Calculated properties

r²SCAN+SOC gives ZnGa2Te3S in P1 a σ/τ in the direction of maximum conductivity at zero doping and T = 900 K of 0.0024 ×10¹⁸ per Ω m s, an undoped conductivity-to-relaxation-time ratio in the second most conductive principal direction at 900 K of 0.0019 ×10¹⁸ per Ω m s and a smallest principal value of intrinsic σ/τ at 900 K of 0.00079 ×10¹⁸ per Ω m s.
r²SCAN+SOC gives BaAg2SnSe3S in P1 (remark: The undoped crystal's own electrons and holes change the coefficient by 10 μV/K or more up to 10¹⁸ per cm³ at 600 K and up to 10¹⁹ at 900 K, and the second set's often at heavier doping and lower temperature too. Those values hang on the gap, and on giving electrons and holes the same relaxation time. r2SCAN usually makes a gap too narrow. HSE06 gives these bands a gap of 0.98 eV) a σ/τ in the direction of maximum conductivity at zero doping and T = 300 K of 5.7e-05 ×10¹⁸ per Ω m s, a σ/τ in the direction of maximum conductivity at zero doping and T = 600 K of 0.023 ×10¹⁸ per Ω m s, a σ/τ in the direction of maximum conductivity at zero doping and T = 900 K of 0.21 ×10¹⁸ per Ω m s, an undoped conductivity-to-relaxation-time ratio in the second most conductive principal direction at 300 K of 4.8e-05 ×10¹⁸ per Ω m s, an undoped conductivity-to-relaxation-time ratio in the second most conductive principal direction at 600 K of 0.019 ×10¹⁸ per Ω m s and an undoped conductivity-to-relaxation-time ratio in the second most conductive principal direction at 900 K of 0.18 ×10¹⁸ per Ω m s.
HSE06+SOC gives ZrSe3 in P21/m a σ/τ in the direction of maximum conductivity at zero doping and T = 600 K of 0.0025 ×10¹⁸ per Ω m s, a σ/τ in the direction of maximum conductivity at zero doping and T = 900 K of 0.10 ×10¹⁸ per Ω m s, an undoped conductivity-to-relaxation-time ratio in the second most conductive principal direction at 600 K of 0.0012 ×10¹⁸ per Ω m s, an undoped conductivity-to-relaxation-time ratio in the second most conductive principal direction at 900 K of 0.042 ×10¹⁸ per Ω m s, a smallest principal value of intrinsic σ/τ at 600 K of 0.00015 ×10¹⁸ per Ω m s and a smallest principal value of intrinsic σ/τ at 900 K of 0.0045 ×10¹⁸ per Ω m s.
r²SCAN+SOC gives Ag2GeP2 in I-42d (remark: The undoped crystal's own electrons and holes change the coefficient by 10 μV/K or more up to 10¹⁹ per cm³ at 300 K, up to 10¹⁹ at 600 K and up to 10²⁰ at 900 K, and the second set's often at heavier doping and lower temperature too. Those values, of which some even have their sign reversed, hang on the overlap, and on giving electrons and holes the same relaxation time. r2SCAN can close a real gap. HSE06 gives these bands a gap of 0.19 eV) an intrinsic electrical conductivity in the a direction divided by the relaxation time at 300 K of 1.4 ×10¹⁸ per Ω m s, an intrinsic electrical conductivity in the a direction divided by the relaxation time at 600 K of 2.7 ×10¹⁸ per Ω m s, an intrinsic electrical conductivity in the a direction divided by the relaxation time at 900 K of 4.4 ×10¹⁸ per Ω m s, a c-axis electrical conductivity per relaxation time σ/τ of the undoped material at 300 K of 2.0 ×10¹⁸ per Ω m s, a c-axis electrical conductivity per relaxation time σ/τ of the undoped material at 600 K of 3.3 ×10¹⁸ per Ω m s and a c-axis electrical conductivity per relaxation time σ/τ of the undoped material at 900 K of 4.6 ×10¹⁸ per Ω m s.
HSE06+SOC predicts that AgAl5Te8 in P-42m has an undoped conductivity σ divided by scattering time τ at 900 K of 0.00060 ×10¹⁸ per Ω m s.
HSE06+SOC predicts that In2SiS3 in P-1 has an undoped conductivity σ divided by scattering time τ at 600 K of 0.00040 ×10¹⁸ per Ω m s and an undoped conductivity σ divided by scattering time τ at 900 K of 0.018 ×10¹⁸ per Ω m s.
HSE06+SOC gives AuGaO2 in R-3m an intrinsic electrical conductivity in the a direction divided by the relaxation time at 600 K of 0.00092 ×10¹⁸ per Ω m s, an intrinsic electrical conductivity in the a direction divided by the relaxation time at 900 K of 0.035 ×10¹⁸ per Ω m s, a c-axis electrical conductivity per relaxation time σ/τ of the undoped material at 600 K of 0.00077 ×10¹⁸ per Ω m s and a c-axis electrical conductivity per relaxation time σ/τ of the undoped material at 900 K of 0.031 ×10¹⁸ per Ω m s.
r²SCAN+SOC predicts that C12H10Br4Hg2N4 in P-1 (remark: The holes are so heavy that they may hop rather than move in bands, which the calculation assumes) has a σ/τ in the direction of maximum conductivity at zero doping and T = 900 K of 6.4e-05 ×10¹⁸ per Ω m s, an undoped conductivity-to-relaxation-time ratio in the second most conductive principal direction at 900 K of 4.8e-05 ×10¹⁸ per Ω m s and a smallest principal value of intrinsic σ/τ at 900 K of 3.6e-05 ×10¹⁸ per Ω m s.
r²SCAN+SOC predicts that Ag2HfTeO6 in R3 (remark: The undoped crystal's own electrons and holes change the coefficient by 10 μV/K or more up to 10¹⁹ per cm³ at 900 K, and the second set's often at heavier doping and lower temperature too. Those values, of which some even have their sign reversed, hang on the gap, and on giving electrons and holes the same relaxation time. r2SCAN usually makes a gap too narrow. HSE06 gives these bands a gap of 2.31 eV) has an undoped conductivity σ divided by scattering time τ at 900 K of 0.018 ×10¹⁸ per Ω m s.
r²SCAN+SOC predicts that MgTiN2 in R-3m (remark: The undoped crystal's own electrons and holes change the coefficient by 10 μV/K or more up to 10¹⁸ per cm³ at 600 K and up to 10¹⁹ at 900 K, and the second set's often at heavier doping and lower temperature too. Those values hang on the gap, and on giving electrons and holes the same relaxation time. r2SCAN usually makes a gap too narrow. HSE06 gives these bands a gap of 1.27 eV) has an intrinsic electrical conductivity in the a direction divided by the relaxation time at 300 K of 1.8e-05 ×10¹⁸ per Ω m s, an intrinsic electrical conductivity in the a direction divided by the relaxation time at 600 K of 0.024 ×10¹⁸ per Ω m s, an intrinsic electrical conductivity in the a direction divided by the relaxation time at 900 K of 0.35 ×10¹⁸ per Ω m s, a c-axis electrical conductivity per relaxation time σ/τ of the undoped material at 300 K of 7.7e-06 ×10¹⁸ per Ω m s, a c-axis electrical conductivity per relaxation time σ/τ of the undoped material at 600 K of 0.011 ×10¹⁸ per Ω m s and a c-axis electrical conductivity per relaxation time σ/τ of the undoped material at 900 K of 0.18 ×10¹⁸ per Ω m s.
r²SCAN+SOC gives Sr2CaBi2 in P-3m1 (remark: The undoped crystal's own electrons and holes change the coefficient by 10 μV/K or more up to 10¹⁸ per cm³ at 600 K and up to 10¹⁹ at 900 K, and the second set's often at heavier doping and lower temperature too. Those values hang on the gap, and on giving electrons and holes the same relaxation time. r2SCAN usually makes a gap too narrow. HSE06 gives these bands a gap of 0.32 eV) an intrinsic electrical conductivity in the a direction divided by the relaxation time at 300 K of 0.00027 ×10¹⁸ per Ω m s, an intrinsic electrical conductivity in the a direction divided by the relaxation time at 600 K of 0.039 ×10¹⁸ per Ω m s, an intrinsic electrical conductivity in the a direction divided by the relaxation time at 900 K of 0.28 ×10¹⁸ per Ω m s, a c-axis electrical conductivity per relaxation time σ/τ of the undoped material at 300 K of 0.00056 ×10¹⁸ per Ω m s, a c-axis electrical conductivity per relaxation time σ/τ of the undoped material at 600 K of 0.081 ×10¹⁸ per Ω m s and a c-axis electrical conductivity per relaxation time σ/τ of the undoped material at 900 K of 0.60 ×10¹⁸ per Ω m s.
HSE06+SOC gives CuCd2GaTe4 in I-42m an intrinsic electrical conductivity in the a direction divided by the relaxation time at 600 K of 6.6e-05 ×10¹⁸ per Ω m s, an intrinsic electrical conductivity in the a direction divided by the relaxation time at 900 K of 0.0044 ×10¹⁸ per Ω m s, a c-axis electrical conductivity per relaxation time σ/τ of the undoped material at 600 K of 5.8e-05 ×10¹⁸ per Ω m s and a c-axis electrical conductivity per relaxation time σ/τ of the undoped material at 900 K of 0.0038 ×10¹⁸ per Ω m s.